Simulation summary

We ran r2SCAN on hexagonal Zr₃RhPd₂Zn₃ (P-62m) and found that its density of states at the Fermi level is 0.64 per eV per atom.